Simulation summary

Formula	Space group	Method	Result
CoPdSi	P4/nmm	PBEsol	unit cell volume 74.14 Å³; number of atoms in the cell 6
rhombohedral Sc$_2$Cu$_{17}$	R$\bar{3}$m	r²SCAN	unit cell volume (hexagonal axes) 734.2 Å³; number of atoms in the cell 57
rhombohedral BiInSe$_2$Te	R3m	PBE+D3(BJ)	unit cell volume (hexagonal axes) 425.4 Å³; number of formula units Z 3; volume per atom 28.36 Å³
orthorhombic Y$_4$Au$_3$Ge	Pmm2	r²SCAN	unit cell volume 190.5 Å³; number of formula units Z 1; volume per atom 23.81 Å³
NaAlO2	Fd-3m	PET-OMAD-S (machine-learned potential)	unit cell volume (Z = 8) 506.9 Å³
AgCu2HfTa3O11	C2/c	r2SCAN+U	unit cell volume (Z = 4) 874.1 Å³
TlInS2	I222	r²SCAN	unit cell volume 419.0 Å³; number of atoms in the cell 16
Sc2Cd3SnO8	Cm	SevenNet-0+D3(BJ) (machine-learned potential)	unit cell volume 394.1 Å³; number of atoms in the cell 28
tetragonal MgFe$_4$Al$_8$	I4/mmm	r²SCAN	unit cell volume 372.3 Å³; number of atoms in the cell 26; volume per atom 14.32 Å³
orthorhombic CuCdPtTiO$_6$	P222$_1$	r2SCAN+rVV10	unit cell volume (Z = 2) 222.4 Å³
Li4MgP2	R-3m	r²SCAN	unit cell volume (hexagonal axes) 313.3 Å³; number of atoms in the cell 21
rhombohedral Rb$_2$RhTe$_3$O$_{12}$	R$\bar{3}$m	r²SCAN	unit cell volume (hexagonal axes) 775.4 Å³; number of formula units Z 3
huntite-type YSc$_3$(BO$_3$)$_4$	-	r²SCAN	unit cell volume (hexagonal axes) 647.4 Å³; number of atoms in the cell 60
monoclinic iridium pernitride	P2$_1$/c	r²SCAN	unit cell volume 111.0 Å³; number of atoms in the cell 12
tetragonal ErMn$_2$AlAs	I4mm	PBEsol	unit cell volume 162.6 Å³; number of atoms in the cell 10
hexagonal CeAgPb	P6$_3$mc	r²SCAN	unit cell volume 160.7 Å³; number of atoms in the cell 6